According to r2SCAN, rhombohedral BeZn₃Rb₂F₁₂ (R3̄m) has an unsigned quadrupole coupling constant (QCC) of Zn of 4.05 MHz, a highest Zn NQR frequency of 1.16 MHz and an electric field gradient V_zz at Be of 0.01 ×10²¹ V/m². According to r2SCAN, tetragonal Mn₃Nb₂Sc (P4/mmm) has an unsigned quadrupole coupling constant (QCC) of Nb of 31.5 MHz and a highest Nb NQR frequency of 5.25 MHz. At the LDA level, Ag12In3Bi (Im-3m) shows an average DOS within approximately ±0.4 eV of the Fermi level of 0.312 states/eV per atom. At the DD-RSH-CAM level, the sodium self-interstitial in rhombohedral DyNaSe₂ (R3̄m) (remark: 4f levels left out) shows an ε(+/0) − E_v of 3.06 eV and a donor ionization energy (+/0) of 0.04 eV. According to LDA, calcite-type FeBO3 (R-3c) has a theoretical max. energy gap near E_F of 0.542 eV and a theoretical HOMO-LUMO gap of 0.542 eV. At the r2SCAN level, monoclinic Ru₂CaSr₃O₉ (P2₁/c) shows a hole effective mass along the b axis of 3.7 m₀, a hole effective mass along [001] of 3.8 m₀ and a hole effective mass along a of 17 m₀. According to r2SCAN, rhombohedral Li₃GeSb₃Te₇ (R3) has an elastic shear modulus of 17 GPa and an elastic modulus of 42 GPa. At the HSE06 level, orthorhombic In₂Zn₄As₃I₅ (Cmm2) shows an assured N_v*K* for holes (HSE06) of 1.8, an assured DOS mass m_d* for holes from HSE06 of 1.04 m₀, a HSE06 Fermi surface complexity factor for electrons of 1, a HSE06 electron effective mass along the lightest direction of 0.18 m₀, an effective mass m* of electrons along the axis of largest mass from the HSE06 hybrid functional of 0.22 m₀ and a HSE06 minimum direct CB1–CB2 splitting near the CBM of 0.29 eV. According to r2SCAN, monoclinic PtHf₂Ge (P2₁/m) (+1% (001) biaxial strain) has a volume of 19.0 Å³/atom. At the r²SCAN+U level, hexagonal SnCuO₃ (P6₃/mmc) (remark: the magnetic order is undecided) shows a magnetic moment per atom of 0.21 μ_B/atom. At the r²SCAN+rVV10 level, a V(110) coating on MgO(110) (remark: this method failed a lab check: a work of adhesion's change between two substrates) shows an ideal work of separation of 3.02 J m⁻², a W_ad (capped at 2γ_metal) of 3.02 J m⁻² and an angle of contact of 88.1 degrees. At the r²SCAN+rVV10 level, amorphous Si58Al42 oxynitride with 47% N (remark: a learned potential made the glass) shows a mean Born effective charge of aluminum of 2.80 e, a mean Born effective charge of nitrogen of -2.26 e, a mean Born effective charge of oxygen of -1.93 e and a mean Born effective charge of silicon of 3.19 e.